Formula & Space group & Method & Result \\
\hline
trigonal FeWP$_{8}$ & P$\bar{3}$1c, no. 163 & r2SCAN & elastic stiffness constant C$_{11}$ 328 GPa; elastic stiffness constant C$_{12}$ 68.8 GPa; elastic stiffness constant C$_{13}$ 70.5 GPa; elastic stiffness constant C$_{33}$ 368 GPa; elastic stiffness constant C$_{44}$ 135 GPa; elastic stiffness constant C$_{15}$ 11.6 GPa \\
rhombohedral SnSc$_{2}$MgO$_{6}$ & R3, no. 146 & r2SCAN & elastic stiffness constant C$_{15}$ -1.8 GPa \\
cubic InNi$_{4}$Y & F$\bar{4}$3m, no. 216 & r2SCAN & elastic stiffness constant C$_{11}$ 209 GPa; elastic stiffness constant C$_{12}$ 117 GPa; elastic stiffness constant C$_{44}$ 68.2 GPa \\
hexagonal AlBaGe & P6$_{3}$/mmc, no. 194 & r2SCAN & elastic stiffness constant C$_{11}$ 112 GPa; elastic stiffness constant C$_{12}$ 29.0 GPa; elastic stiffness constant C$_{13}$ 20.9 GPa; elastic stiffness constant C$_{33}$ 76.9 GPa; elastic stiffness constant C$_{44}$ 36.3 GPa \\
monoclinic Co$_{2}$SrO$_{4}$ & P2$_{1}$/m, no. 11 & r2SCAN+U & elastic stiffness constant C$_{44}$ 44.6 GPa; elastic stiffness constant C$_{55}$ 81.5 GPa; elastic stiffness constant C$_{66}$ 97.2 GPa; elastic stiffness constant C$_{15}$ 0.3 GPa; elastic stiffness constant C$_{25}$ 0.3 GPa; elastic stiffness constant C$_{35}$ 0.8 GPa \\
monoclinic Y$_{15}$LuO$_{24}$ & C2, no. 5 & r2SCAN & elastic stiffness constant C$_{46}$ -0.1 GPa \\
monoclinic C$_{5}$H$_{7}$N$_{2}$O$_{3}$PZn & P2$_{1}$/c, no. 14 & r2SCAN+rVV10 & elastic stiffness constant C$_{44}$ 13.5 GPa; elastic stiffness constant C$_{55}$ 11.2 GPa; elastic stiffness constant C$_{66}$ 9.5 GPa; elastic stiffness constant C$_{15}$ 2.3 GPa; elastic stiffness constant C$_{25}$ -3.4 GPa; elastic stiffness constant C$_{35}$ -1.9 GPa \\
orthorhombic Ti$_{2}$Sr$_{2}$O$_{5}$ & Pbam, no. 55 & r2SCAN+U & elastic stiffness constant C$_{44}$ 76.1 GPa; elastic stiffness constant C$_{55}$ 80.8 GPa; elastic stiffness constant C$_{66}$ 61.3 GPa \\
cubic FeCuF$_{6}$ & Fm$\bar{3}$m, no. 225 & r2SCAN+U & elastic stiffness constant C$_{11}$ 279 GPa; elastic stiffness constant C$_{12}$ 33.9 GPa; elastic stiffness constant C$_{44}$ 30.4 GPa \\
rhombohedral Au$_{3}$Ba$_{8}$ & R$\bar{3}$, no. 148 & r2SCAN & elastic stiffness constant C$_{15}$ -0.4 GPa \\
monoclinic ordered AgTe$_{1.5}$S$_{0.5}$ & Cc, no. 9 & r2SCAN+rVV10 & elastic stiffness constant C$_{11}$ 47.9 GPa; elastic stiffness constant C$_{12}$ 17.5 GPa; elastic stiffness constant C$_{13}$ 10.3 GPa; elastic stiffness constant C$_{22}$ 71.8 GPa; elastic stiffness constant C$_{23}$ 20.1 GPa; elastic stiffness constant C$_{33}$ 29.3 GPa \\
triclinic Mn$_{3}$Fe$_{2}$SnP$_{6}$O$_{24}$ & P1, no. 1 & r2SCAN+U & elastic stiffness constant C$_{45}$ 5.4 GPa; elastic stiffness constant C$_{46}$ -1.7 GPa; elastic stiffness constant C$_{56}$ 2.0 GPa \\
PtSi4P4 & P1 & r2SCAN & elastic stiffness constant C$_{24}$ 31.6 GPa; elastic stiffness constant C$_{25}$ -12.2 GPa; elastic stiffness constant C$_{26}$ -16.7 GPa; elastic stiffness constant C$_{34}$ -4.2 GPa; elastic stiffness constant C$_{35}$ 30.4 GPa; elastic stiffness constant C$_{36}$ 8.4 GPa \\
hexagonal ZrRh$_{2}$Ba$_{3}$O$_{9}$ & P6$_{3}$/mmc, no. 194 & r2SCAN & elastic stiffness constant C$_{11}$ 229 GPa; elastic stiffness constant C$_{12}$ 92.4 GPa; elastic stiffness constant C$_{13}$ 92.0 GPa; elastic stiffness constant C$_{33}$ 269 GPa; elastic stiffness constant C$_{44}$ 52.2 GPa \\
monoclinic Co$_{2}$Ca$_{3}$Si$_{4}$O$_{14}$ & Cm, no. 8 & r2SCAN+U & elastic stiffness constant C$_{46}$ 12.6 GPa \\
orthorhombic MoNa$_{3}$O$_{3}$N & Pmn2$_{1}$, no. 31 & r2SCAN & elastic stiffness constant C$_{11}$ 76.3 GPa; elastic stiffness constant C$_{12}$ 43.4 GPa; elastic stiffness constant C$_{13}$ 36.4 GPa; elastic stiffness constant C$_{22}$ 75.3 GPa; elastic stiffness constant C$_{23}$ 33.3 GPa; elastic stiffness constant C$_{33}$ 47.8 GPa \\
cubic Co$_{2}$FeTi & Fm$\bar{3}$m, no. 225 & r2SCAN & elastic stiffness constant C$_{11}$ 291 GPa; elastic stiffness constant C$_{12}$ 124 GPa; elastic stiffness constant C$_{44}$ 121 GPa \\
tetragonal AlZnZr$_{4}$ & I422, no. 97 & r2SCAN & elastic stiffness constant C$_{11}$ 186 GPa; elastic stiffness constant C$_{12}$ 60.9 GPa; elastic stiffness constant C$_{13}$ 73.7 GPa; elastic stiffness constant C$_{33}$ 151 GPa; elastic stiffness constant C$_{44}$ 47.8 GPa; elastic stiffness constant C$_{66}$ 67.6 GPa \\
monoclinic VB$_{2}$F$_{8}$ & C2/m, no. 12 & r2SCAN+U+rVV10 & elastic stiffness constant C$_{44}$ 14.6 GPa; elastic stiffness constant C$_{55}$ 21.8 GPa; elastic stiffness constant C$_{66}$ 6.4 GPa; elastic stiffness constant C$_{15}$ -13.3 GPa; elastic stiffness constant C$_{25}$ -5.0 GPa; elastic stiffness constant C$_{35}$ 1.2 GPa \\
tetragonal VLa$_{3}$N$_{5}$ & I4/mcm, no. 140 & r2SCAN & elastic stiffness constant C$_{11}$ 196 GPa; elastic stiffness constant C$_{12}$ 81.2 GPa; elastic stiffness constant C$_{13}$ 98.5 GPa; elastic stiffness constant C$_{33}$ 256 GPa; elastic stiffness constant C$_{44}$ 71.7 GPa; elastic stiffness constant C$_{66}$ 35.9 GPa \\
monoclinic W$_{2}$CoCl$_{10}$ & Cc, no. 9 & r2SCAN+U+rVV10 and HSE06 & elastic stiffness constant C$_{11}$ 35.9 GPa; elastic stiffness constant C$_{12}$ 11.7 GPa; elastic stiffness constant C$_{13}$ 5.7 GPa; elastic stiffness constant C$_{22}$ 55.8 GPa; elastic stiffness constant C$_{23}$ 6.6 GPa; elastic stiffness constant C$_{33}$ 26.0 GPa \\
triclinic VSb$_{4}$O$_{12}$ & P1, no. 1 & r2SCAN+U & elastic stiffness constant C$_{45}$ 0.3 GPa; elastic stiffness constant C$_{46}$ 1.7 GPa; elastic stiffness constant C$_{56}$ 2.0 GPa \\
triclinic C$_{12}$H$_{12}$CoN$_{2}$O$_{6}$V$_{2}$ & P$\bar{1}$, no. 2 & r2SCAN+rVV10 & elastic stiffness constant C$_{44}$ 29.5 GPa; elastic stiffness constant C$_{55}$ 12.3 GPa; elastic stiffness constant C$_{66}$ 12.7 GPa; elastic stiffness constant C$_{14}$ 2.3 GPa; elastic stiffness constant C$_{15}$ 1.6 GPa; elastic stiffness constant C$_{16}$ 1.3 GPa \\
tetragonal IrNi$_{9}$Fe$_{2}$ & P4/mmm, no. 123 & r2SCAN & elastic stiffness constant C$_{11}$ 303 GPa; elastic stiffness constant C$_{12}$ 185 GPa; elastic stiffness constant C$_{13}$ 176 GPa; elastic stiffness constant C$_{33}$ 306 GPa; elastic stiffness constant C$_{44}$ 132 GPa; elastic stiffness constant C$_{66}$ 140 GPa \\